{"formula": "MgPd2Cu", "sg": "P4/mmm", "xc": "r2SCAN", "energy above the ground-state hull [meV/atom]": 6, "atomization energy per atom [eV per atom]": 3.92, "Fermi-level density of states [per eV per atom]": 0.22, "band value of the electronic specific heat coefficient [mJ/(mol K²)]": 2.04, "crystallographic density D_x [g cm⁻³]": 8.79}
{"formula": "Na₄OBr₂", "sg": "No. 139", "xc": "r2SCAN", "vibrational entropy S_vib at T = 50 K [J/(mol K)]": 37.1, "vibrational entropy S_vib at T = 100 K [J/(mol K)]": 100.1, "vibrational entropy S_vib at T = 200 K [J/(mol K)]": 193.2, "vibrational entropy S_vib at T = 298 K [J/(mol K)]": 255.5, "vibrational entropy S_vib at T = 600 K [J/(mol K)]": 373.1, "vibrational entropy S_vib at T = 1000 K [J/(mol K)]": 461.3}
{"formula": "VOF₃", "sg": "No. 7", "xc": "r2SCAN+rVV10", "vibrational entropy S_vib at T = 50 K [J/(mol K)]": 10.0, "vibrational entropy S_vib at T = 100 K [J/(mol K)]": 31.5, "vibrational entropy S_vib at T = 200 K [J/(mol K)]": 74.0, "vibrational entropy S_vib at T = 298 K [J/(mol K)]": 108.0, "vibrational entropy S_vib at T = 600 K [J/(mol K)]": 181.5, "vibrational entropy S_vib at T = 1000 K [J/(mol K)]": 241.5}
{"formula": "Ba₃Mg₃Sn₈", "sg": "No. 71", "xc": "r2SCAN", "energy above the ground-state hull [meV/atom]": 115, "atomization energy per atom [eV per atom]": 3.09, "Fermi-level density of states [per eV per atom]": 0.36, "band value of the electronic specific heat coefficient [mJ/(mol K²)]": 11.9, "crystallographic density D_x [g cm⁻³]": 5.29, "formation enthalpy with spin-orbit coupling [eV per atom]": -0.421}
{"formula": "LaY2GaC", "sg": "P4/mmm", "xc": "r2SCAN", "energy above the ground-state hull [meV/atom]": 73, "atomization energy per atom [eV per atom]": 5.00, "Fermi-level density of states [per eV per atom]": 0.27, "band value of the electronic specific heat coefficient [mJ/(mol K²)]": 3.15, "crystallographic density D_x [g cm⁻³]": 5.36}
{"formula": "La₂Y₃Co₂", "sg": "No. 12", "xc": "r2SCAN", "energy above the ground-state hull [meV/atom]": 75, "atomization energy per atom [eV per atom]": 4.23, "Fermi-level density of states [per eV per atom]": 0.86, "band value of the electronic specific heat coefficient [mJ/(mol K²)]": 14.21, "crystallographic density D_x [g cm⁻³]": 5.43}
{"formula": "Sr2Al2SiO7", "sg": "P21", "xc": "r2SCAN", "vibrational entropy S_vib at T = 50 K [J/(mol K)]": 13, "vibrational entropy S_vib at T = 100 K [J/(mol K)]": 52, "vibrational entropy S_vib at T = 200 K [J/(mol K)]": 137, "vibrational entropy S_vib at T = 298 K [J/(mol K)]": 210, "vibrational entropy S_vib at T = 600 K [J/(mol K)]": 379, "vibrational entropy S_vib at T = 1000 K [J/(mol K)]": 521}
{"formula": "SrMn₂As₂", "sg": "No. 139", "xc": "r2SCAN", "C_V at 50 K [J/(mol K)]": 44.5, "C_V at 100 K [J/(mol K)]": 86.0, "C_V at 200 K [J/(mol K)]": 112.0, "C_V at 298 K [J/(mol K)]": 119.0, "C_V at 600 K [J/(mol K)]": 123.0, "C_V at 1000 K [J/(mol K)]": 124.0}
{"formula": "Ruddlesden-Popper Ca₂MnO₄", "sg": "No. 142", "xc": "r2SCAN+U", "C_V at 50 K [J/(mol K)]": 15.4, "C_V at 100 K [J/(mol K)]": 53.2, "C_V at 200 K [J/(mol K)]": 108.5, "C_V at 298 K [J/(mol K)]": 135.8, "C_V at 600 K [J/(mol K)]": 163.1, "C_V at 1000 K [J/(mol K)]": 170.1}
{"formula": "Na2Ni2NpTe4", "sg": "C2/m", "xc": "r2SCAN+rVV10", "energy above the ground-state hull [meV/atom]": 110, "atomization energy per atom [eV per atom]": 3.74, "Fermi-level density of states [per eV per atom]": 0.45, "band value of the electronic specific heat coefficient [mJ/(mol K²)]": 9.45, "crystallographic density D_x [g cm⁻³]": 6.36, "formation enthalpy with spin-orbit coupling [eV per atom]": -0.720}
{"formula": "La₂Pd₂Pt₆P", "sg": "No. 38", "xc": "r2SCAN", "energy above the ground-state hull [meV/atom]": 0.0, "atomization energy per atom [eV per atom]": 5.84, "Fermi-level density of states [per eV per atom]": 0.42, "band value of the electronic specific heat coefficient [mJ/(mol K²)]": 10.9, "crystallographic density D_x [g cm⁻³]": 13.71, "formation enthalpy with spin-orbit coupling [eV per atom]": -0.943}
{"formula": "Ti₂CoGa₃", "sg": "No. 123", "xc": "PBEsol+DMFT", "electronic specific-heat coefficient γ [mJ/(mol K²)]": 22.140}
{"formula": "Y₄Rh₂Zn₅", "sg": "No. 10", "xc": "r2SCAN", "energy above the ground-state hull [meV/atom]": 131, "atomization energy per atom [eV per atom]": 3.64, "Fermi-level density of states [per eV per atom]": 0.65, "band value of the electronic specific heat coefficient [mJ/(mol K²)]": 16.8, "crystallographic density D_x [g cm⁻³]": 6.42}
{"formula": "BaRhPdBi2", "sg": "P21/m", "xc": "r2SCAN+rVV10", "energy above the ground-state hull [meV/atom]": 0.0, "atomization energy per atom [eV per atom]": 4.14, "Fermi-level density of states [per eV per atom]": 0.61, "band value of the electronic specific heat coefficient [mJ/(mol K²)]": 7.15, "crystallographic density D_x [g cm⁻³]": 10.05, "formation enthalpy with spin-orbit coupling [eV per atom]": -0.586}
{"formula": "CoMn₃O₈", "sg": "No. 166", "xc": "r2SCAN+U+rVV10", "C_V at 50 K [J/(mol K)]": 16, "C_V at 100 K [J/(mol K)]": 49, "C_V at 200 K [J/(mol K)]": 140, "C_V at 298 K [J/(mol K)]": 203, "C_V at 600 K [J/(mol K)]": 270, "C_V at 1000 K [J/(mol K)]": 288}
{"formula": "SrMg₂O₃", "sg": "No. 71", "xc": "r2SCAN", "lowest zone-centre optic mode frequency (negative when imaginary) [cm-1]": 115.5, "average linear thermal expansion coefficient at 300 K [×10⁻⁶ K⁻¹]": 11.11, "thermodynamic Grüneisen parameter γ_th at 300 K": 1.564, "isobaric heat capacity at 300 K [J/(mol K)]": 118.50, "standard entropy at 298.15 K [J/(mol K)]": 110.40}
{"formula": "NiN₂Se₂", "sg": "No. 12", "xc": "r2SCAN+rVV10", "vibrational entropy S_vib at T = 50 K [J/(mol K)]": 26.5, "vibrational entropy S_vib at T = 100 K [J/(mol K)]": 69.5, "vibrational entropy S_vib at T = 200 K [J/(mol K)]": 134.0, "vibrational entropy S_vib at T = 298 K [J/(mol K)]": 177.0, "vibrational entropy S_vib at T = 600 K [J/(mol K)]": 256.0, "vibrational entropy S_vib at T = 1000 K [J/(mol K)]": 316.0}
{"formula": "RuZr", "sg": "No. 166", "xc": "r2SCAN", "average linear thermal expansion coefficient at 300 K [×10⁻⁶ K⁻¹]": 6.173, "thermodynamic Grüneisen parameter γ_th at 300 K": 1.579, "isobaric heat capacity at 300 K [J/(mol K)]": 47.76, "standard entropy at 298.15 K [J/(mol K)]": 62.54}
{"formula": "TmNiGe3", "sg": "Cmmm", "xc": "r2SCAN", "energy above the ground-state hull [meV/atom]": 0.0, "Fermi-level density of states [per eV per atom]": 0.24, "band value of the electronic specific heat coefficient [mJ/(mol K²)]": 2.90, "crystallographic density D_x [g cm⁻³]": 8.48}
{"formula": "ScNiIr", "sg": "No. 74", "xc": "r2SCAN", "energy above the ground-state hull [meV/atom]": 20, "atomization energy per atom [eV per atom]": 6.00, "Fermi-level density of states [per eV per atom]": 0.88, "band value of the electronic specific heat coefficient [mJ/(mol K²)]": 6.24, "crystallographic density D_x [g cm⁻³]": 10.98, "formation enthalpy with spin-orbit coupling [eV per atom]": -0.734}
{"formula": "LaCe5N6", "sg": "C2/m", "xc": "r2SCAN", "energy above the ground-state hull [meV/atom]": 4, "atomization energy per atom [eV per atom]": 6.05, "Fermi-level density of states [per eV per atom]": 0.88, "band value of the electronic specific heat coefficient [mJ/(mol K²)]": 24.8, "crystallographic density D_x [g cm⁻³]": 7.65}
{"formula": "Ba2Hf6N9", "sg": "P-31m", "xc": "r2SCAN, harmonic, at constant volume", "harmonic vibrational heat capacity at 298 K calculated with r2SCAN [J/(mol K)]": 335}
{"formula": "Hf₃Cu₄Si₄", "sg": "No. 71", "xc": "r2SCAN", "energy above the ground-state hull [meV/atom]": 2, "atomization energy per atom [eV per atom]": 5.38, "Fermi-level density of states [per eV per atom]": 0.40, "band value of the electronic specific heat coefficient [mJ/(mol K²)]": 10.3, "crystallographic density D_x [g cm⁻³]": 9.38, "formation enthalpy with spin-orbit coupling [eV per atom]": -0.535}
{"formula": "Zn(OH)₂", "sg": "No. 19", "experimental value": "heat capacity 17.71 cal/(mol K) (290 to 323 K, mean over the temperature range)", "xc": "r2SCAN", "C_V at 50 K [J/(mol K)]": 13.5, "C_V at 100 K [J/(mol K)]": 30.0, "C_V at 200 K [J/(mol K)]": 53.0, "C_V at 298 K [J/(mol K)]": 68.5, "C_V at 600 K [J/(mol K)]": 92.5, "C_V at 1000 K [J/(mol K)]": 104.5}
{"formula": "kermesite (Sb₂OS₂)", "xc": "r2SCAN+rVV10", "vibrational entropy S_vib at T = 50 K [J/(mol K)]": 21.5, "vibrational entropy S_vib at T = 100 K [J/(mol K)]": 56.5, "vibrational entropy S_vib at T = 200 K [J/(mol K)]": 114.5, "vibrational entropy S_vib at T = 298 K [J/(mol K)]": 156.5, "vibrational entropy S_vib at T = 600 K [J/(mol K)]": 237.5, "vibrational entropy S_vib at T = 1000 K [J/(mol K)]": 300.0}
{"formula": "KVH₂Cl₈", "sg": "No. 2", "xc": "r2SCAN+rVV10", "C_V at 50 K [J/(mol K)]": 104, "C_V at 100 K [J/(mol K)]": 173, "C_V at 200 K [J/(mol K)]": 236, "C_V at 298 K [J/(mol K)]": 258, "C_V at 600 K [J/(mol K)]": 277, "C_V at 1000 K [J/(mol K)]": 286}
{"formula": "MgCu₂Al", "sg": "No. 225", "xc": "r2SCAN", "energy above the ground-state hull [meV/atom]": 53, "atomization energy per atom [eV per atom]": 3.46, "Fermi-level density of states [per eV per atom]": 0.22, "band value of the electronic specific heat coefficient [mJ/(mol K²)]": 2.04, "crystallographic density D_x [g cm⁻³]": 5.37}
{"formula": "YSc₄Al₂", "sg": "No. 166", "xc": "r2SCAN", "energy above the ground-state hull [meV/atom]": 49, "atomization energy per atom [eV per atom]": 4.19, "Fermi-level density of states [per eV per atom]": 0.84, "band value of the electronic specific heat coefficient [mJ/(mol K²)]": 13.79, "crystallographic density D_x [g cm⁻³]": 3.36}
{"formula": "Ti₄AlSnN₂", "sg": "No. 187", "xc": "r2SCAN", "energy above the ground-state hull [meV/atom]": 22, "atomization energy per atom [eV per atom]": 5.61, "Fermi-level density of states [per eV per atom]": 0.46, "band value of the electronic specific heat coefficient [mJ/(mol K²)]": 8.64, "crystallographic density D_x [g cm⁻³]": 5.55, "formation enthalpy with spin-orbit coupling [eV per atom]": -1.212}
{"formula": "In₂BiSb", "sg": "No. 122", "xc": "r2SCAN+rVV10", "energy above the ground-state hull [meV/atom]": 2, "atomization energy per atom [eV per atom]": 2.78, "Fermi-level density of states [per eV per atom]": 0.004, "band value of the electronic specific heat coefficient [mJ/(mol K²)]": 0.04, "crystallographic density D_x [g cm⁻³]": 6.42, "formation enthalpy with spin-orbit coupling [eV per atom]": -0.111}
{"formula": "TaTiMoPd", "sg": "No. 99", "case": "+1.5% [100]/[001] shear strain", "xc": "PBEsol+DMFT", "electronic specific-heat coefficient γ [mJ/(mol K²)]": 7.728}
{"formula": "Sr₂Fe₂Ge₂C", "sg": "No. 12", "xc": "r2SCAN", "energy above the ground-state hull [meV/atom]": 149, "atomization energy per atom [eV per atom]": 4.31, "Fermi-level density of states [per eV per atom]": 0.50, "band value of the electronic specific heat coefficient [mJ/(mol K²)]": 8.19, "crystallographic density D_x [g cm⁻³]": 5.34}